{"compound": "Al3In2As4Sb", "space_group": "#160", "method": "SevenNet-l3i5 (machine-learned potential)", "lowest optical phonon at the zone centre (negative if imaginary) [cm⁻¹]": 33.63}